Calculated properties

| Crystal | Symmetry | Case | Theory | Remark | Result |
|---|---|---|---|---|---|
| trigonal Hf2ZrSiC4 | P3m1, trigonal | (11-20) facet, 8.7 Å film | HSE12s | - | calculated Eg 1.4 eV |
| tetragonal Na5Pr4Ge4O16F | I-4, tetragonal | - | r2SCAN meta-GGA | - | B/G 2.35; longitudinal sound velocity 5.31 km s⁻¹; transverse elastic wave velocity vt 2.76 km s⁻¹; average sound velocity 3.09 km s⁻¹; Debye temperature 382 K; minimum phonon thermal conductivity 1.0 W/m·K |
| cubic Zn4B6O12Te | I-43m, cubic | - | r2SCAN meta-GGA | - | volume 10 Å³ per atom |
| Ge→Si substitution at the TiGe2(010)/Ge(001) junction interface | - | 1.24×10¹⁴ per cm² | HSE06 hybrid DFT | the contact is strongly strained; an idealized interface; the same calculation in r2SCAN failed its lab check | site energy w.r.t. the main interface site (substitutional, bulk-like Ge) 0.10 eV; ΔE (substituting for Ge in Ge atomic layer 3, relative to the main interface site) 0.05 eV; ΔE (substituting for Ge in TiGe2 atomic layer 2, relative to the main interface site) 0.00 eV; relative energy (Ge site in bulk-like TiGe2 vs. main interface site) 0.04 eV |
| rhombohedral LaSc2Cu4Al | R-3m, rhombohedral | - | r2SCAN meta-GGA | - | worst-axis ρ0λ 28.5 ×10⁻¹⁶ Ω m² |
| orthorhombic KN5 | Pnma, orthorhombic | - | r2SCAN meta-GGA | - | EFG tensor eigenvalue Vzz for K 1.22 ×10²¹ V/m²; EFG asymmetry parameter η at the K site 0.67; K NQCC (absolute value) 1.78 MHz; highest K NQR frequency 0.955 MHz |
| orthorhombic Sr2Si5N8 | Pmn21, orthorhombic | - | DFT-LDA | - | unit-cell edge length a 5.658 Å; lattice constant b 6.777 Å; lattice parameter c 9.269 Å |
| orthorhombic CrNi2Rh3 | Cmmm, orthorhombic | - | r2SCAN meta-GGA | - | Cr 3d orbital occupancy per atom 4.9; centroid of the occupied Cr 3d PDOS (EF = 0) -2.46 eV; Ni 3d orbital occupancy per atom 8.7; centroid of the occupied Ni 3d PDOS (EF = 0) -2.26 eV; Rh 4d orbital occupancy per atom 8.3; centroid of the occupied Rh 4d PDOS (EF = 0) -3.03 eV |
| Ta4Nb2C5 | C2/m | dilute Os solute | r2SCAN meta-GGA | - | Os solution enthalpy 2.52 eV; solution energy of Os at the solubility limit 2.52 eV; relaxation volume of the Os solute -2.5 Å^3 |
| orthorhombic Li3Mn5Ni5Ge5 | Pmmn, orthorhombic | - | r2SCAN meta-GGA | - | modulus of rigidity (G) 44 GPa; elastic modulus 116 GPa |
| triclinic C3H12NNaO8P2 | P-1, triclinic | - | r2SCAN+rVV10 | - | n-type DOS effective mass 1.5 m0; effective density of states at the conduction band edge at 300 K 4.8e+19 cm^-3; ΔE to next CB 0.41 eV; valence-band hole effective mass 14 m0; density of states effective mass of holes 10 m0; Nv at 300 K 8.3e+20 cm^-3 |
| orthorhombic Ba2Si5N8 | Pmn21, orthorhombic | n-type conduction | HSE06 + spin-orbit coupling | - | highest power factor normalised by the relaxation time at 900 K 37 ×10¹⁰ W/(m K² s) |